Computed values

RhCsS2 (space group #166) by BLYP (remark: doubtful: it includes the strain energy of another functional's geometry) => formation energy from the elements -0.78 eV atom⁻¹
Al5Zn3La2 (space group #99) by PBEsol => bulk modulus 81 GPa
Sc4SiC2Bi (space group #187) by r2SCAN => Fermi-level DOS projected onto Sc 3d orbitals (per eV per Sc atom) 0.41, Fermi-level DOS projected onto Si 3p orbitals (per eV per Si atom) 0.33, Fermi-level DOS projected onto C 2p orbitals (per eV per C atom) 0.015, Fermi-level DOS projected onto Bi 6s orbitals (per eV per Bi atom) 0.016, Fermi-level DOS projected onto Bi 6p orbitals (per eV per Bi atom) 0.31
Ga2CoS4 (space group #121) by r2SCAN => Co–S nearest-neighbor distance 2.28 Å, Ga–S nearest-neighbor distance 2.29 Å
HgFr2H4 (space group #62) by r2SCAN => energy above the convex hull 0.0 meV atom⁻¹, density 6.20 g/cm3, formation energy with SOC -0.190 eV atom⁻¹
TaO2(110) (P42/mnm) grown on Zn3Mo2O9(10-2) (P21/m) by r²SCAN+rVV10 (remark: this method failed a lab check: work of separation) => work of separation 1.33 J/m²
Sn2O(SO4) (space group P-421c) by r2SCAN => upper limit of the phonon spectrum 1164 cm^-1, highest zone-center longitudinal optical phonon frequency 1164 cm^-1, first moment of the normalized phonon density of states 400 cm^-1, first-moment Debye temperature 768 K, largest frequency gap in the phonon band structure 329 cm^-1, ZPE 74.4 meV atom⁻¹
BaIr2Ge2 (space group I4/mmm) by r2SCAN => barium electric field gradient (V_zz) -12.8 ×10²¹ V/m², η_Q(Ba) 0.00, magnitude of the Ba quadrupole coupling constant 73.2 MHz, Ba NQR frequency ν_NQR (highest line) 36.6 MHz, germanium electric field gradient (V_zz) 3.33 ×10²¹ V/m², η_Q(Ge) 0.00